Calculated properties

sphalerite (ZnS)
functional: LDA
unit cell volume: 148.3 Å³
number of formula units Z: 4

Ba4Hf2C2O7 in P4/nmm, no. 129
functional: r²SCAN
unit cell volume: 533.7 Å³
number of formula units Z: 2

Na3LuBr6 in R3, no. 146
functional: WC
unit cell volume (hexagonal axes, Z = 3): 909.1 Å³
volume per atom: 30.30 Å³

Zn2MnFe3O8 in C2/m, no. 12
functional: PBE+U
conventional cell volume: 311.6 Å³
number of atoms in the cell: 28

Sr3Al2O6 in I4/mmm, no. 139
functional: r²SCAN
conventional cell volume (22 atoms): 283.6 Å³
volume per atom: 12.89 Å³

Ga5N3As2 in R3m, no. 160
functional: PBEsol
cell volume (hexagonal axes): 462.5 Å³
number of atoms in the cell: 30

LaGd3V4O16 in C222
functional: r²SCAN
volume of the unit cell: 677.3 Å³
number of formula units Z: 2

alpha-WSi2
functional: OFR2
cell volume V (6 atoms): 80.22 Å³

SrCu2SiS4 in I-42m
functional: r²SCAN
cell volume V: 315.8 Å³
number of atoms in the cell: 16
volume per atom: 19.74 Å³

rock-salt YbS in Fm-3m
functional: r2SCANh
volume of the unit cell: 178.4 Å³
number of formula units Z: 4

Ca3La3Sb4 in P4/nmm, no. 129
functional: r²SCAN
unit cell volume (20 atoms): 665.0 Å³
volume per atom: 33.25 Å³

Fe5Ni7 in Cmmm, no. 65
functional: r²SCAN
unit cell volume (24 atoms): 266.2 Å³

Tm3AuN in Pm-3m, no. 221
functional: r²SCAN
cell volume V: 99.70 Å³
number of atoms in the cell: 5

Zn2HgN6F6 in C2/m, no. 12
functional: rVV10
cell volume: 450.6 Å³
number of formula units Z: 2

LuYAl2O6 in P-3m1, no. 164
functional: optB88-vdW
unit cell volume (Z = 1): 118.5 Å³

Mo6IrPt in Pm-3, no. 200
functional: PBE
unit cell volume: 125.1 Å³
number of atoms in the cell: 8

hexagonal GaN
functional: Tersoff (force field)
unit-cell volume: 45.52 Å³
number of formula units Z: 2

W3PtS8 in P-6m2, no. 187
functional: PBE+D3(BJ)
conventional cell volume: 212.1 Å³
number of atoms in the cell: 12

GeGa2S4 in I-4m2, no. 119
functional: PET-OMat-S (machine-learned potential)
cell volume V: 276.0 Å³
number of atoms in the cell: 14
volume per atom: 19.71 Å³

TiNi4Cd3 in I4/mmm, no. 139
functional: r²SCAN
cell volume V (Z = 2): 229.1 Å³

Zr2TiO in C2/c, no. 15
functional: SevenNet-l3i5 (machine-learned potential)
volume of the unit cell (16 atoms): 271.9 Å³
volume per atom: 16.99 Å³

Ca2CrN3 in P-1, no. 2
functional: r²SCAN
unit cell volume: 162.8 Å³
number of atoms in the cell: 12

Sm3ReO8 in P21/c, no. 14
functional: r²SCAN
conventional cell volume: 614.4 Å³
number of atoms in the cell: 48

CsKPtTe2Se in P-1, no. 2
functional: r2SCAN+rVV10
unit cell volume (Z = 2): 432.0 Å³
volume per atom: 36.00 Å³